DFT results

Ni(VO)2(PO4)2·4H2O (space group I4/m), at 300 K by r2SCAN+U -> lattice thermal conductivity including grain-boundary scattering (100 nm grains) 3.7 W/(m·K), isochoric heat capacity per unit volume 2.41 MJ/(m³ K)
Al₂As₂Ga₂O₉ (space group Pbam), at 600 K by r²SCAN -> lattice thermal conductivity including grain-boundary scattering (100 nm grains) 2.5 W/(m·K), isochoric heat capacity per unit volume 3.22 MJ/(m³ K)
Ba5B4O10F2 (space group C2/c), at 300 K by r²SCAN -> lattice thermal conductivity including grain-boundary scattering (100 nm grains) 0.67 W/(m·K), isochoric heat capacity per unit volume 1.96 MJ/(m³ K)